Simulation summary

Compound	Symmetry	System	Theory	Energy of Mn²⁺'s emission from r2SCAN+U [eV]
MgZnSnO4	I-42d, tetragonal	ion: Mn2+	r²SCAN+U, scaled to measurement	2.51
Ca3In2Cl8	R-3m, rhombohedral	-	r²SCAN+U, scaled to measurement	1.98
Mg4B6O13	I-43m, cubic	-	r²SCAN+U, scaled to measurement	2.32